Simulation summary

## Ca6SiGeO2 in Fm-3m
DFT-PBEsol results
bulk modulus B0: 64 GPa

## AlZr4N3 in P63/mmc, hexagonal
DFT-PBEsol results
bulk modulus B0: 192 GPa